{"compound": "Ga₄Nb₃Zr₂", "space_group": "P2₁/c, no. 14", "method": "r2SCAN meta-GGA", "energy above hull [meV/atom]": 0.0, "cohesive energy [eV/atom]": 5.25, "states at Fermi level [per eV per atom]": 0.54, "unenhanced Sommerfeld coefficient [mJ/(mol K²)]": 11.52, "density [g/cm³]": 7.64}